Calculated properties

Q: What does r2SCAN with HSE06 band edges give for H(i) in Ga4SnS7 in Pc (at the allowed chemical potentials that minimize its formation energy)?
A: The E_form (EF at midgap) is 1.31 eV.